Simulation summary

orthorhombic DyRuB<sub>2</sub> (Pnma) was studied in DFT-r2SCAN, where its bulk modulus equals 196 GPa. Within DFT-r2SCAN, orthorhombic Ni<sub>3</sub>CrTh<sub>8</sub>Si<sub>2</sub>O<sub>14</sub> (Amm2) is found to have a bulk modulus of 176 GPa. Within HISS, Ni3Ga (I4/mmm) is found to have a bulk modulus of 206 GPa. cubic Mo<sub>3</sub>Zn<sub>2</sub>N (P4<sub>1</sub>32) was studied in r2SCAN+rVV10, where its bulk modulus equals 249 GPa. La2SiO4(SO4) (I-4) was studied in r2SCAN+rVV10, where its bulk modulus equals 149 GPa. Within DFT-r2SCAN, rhombohedral Cu<sub>2</sub>Mn<sub>3</sub>TiS<sub>8</sub> (R-3m) is found to have a bulk modulus of 88 GPa. monoclinic TiPd<sub>2</sub>Au<sub>4</sub> (C2/m) was studied in DFT-r2SCAN, where its bulk modulus equals 169 GPa. Within DFT-r2SCAN, triclinic CaZrGeO<sub>5</sub> (P-1) is found to have a bulk modulus of 111 GPa. Within r2SCAN+rVV10, orthorhombic C<sub>2</sub>H<sub>8</sub>Cl<sub>2</sub>MnN<sub>4</sub>O<sub>2</sub> (Iba2) is found to have a bulk modulus of 22 GPa. Within DFT-r2SCAN, tetragonal Y<sub>2</sub>MgSn<sub>2</sub> (P4/mbm) is found to have a bulk modulus of 66 GPa. SrNi4O8 (R-3m) was studied in DFT-r2SCAN, where its bulk modulus equals 103 GPa. tetragonal MnNa3H8 (I-42m) was studied in DFT-r2SCAN, where its bulk modulus equals 39 GPa. Within DFT-PBEsol, rhombohedral YZrAsS (R3m) is found to have a bulk modulus of 114 GPa. monoclinic Tl<sub>6</sub>W<sub>2</sub>TeO<sub>18</sub> (P2<sub>1</sub>) was studied in r2SCAN+rVV10, where its bulk modulus equals 138 GPa. Within r2SCAN+U, monoclinic NaFe<sub>5</sub>O<sub>8</sub> (Cm) is found to have a bulk modulus of 164 GPa. Within r2SCAN+rVV10, trigonal Ti<sub>2</sub>V<sub>3</sub>S<sub>4</sub>Se<sub>6</sub> (P3m1) is found to have a bulk modulus of 39 GPa.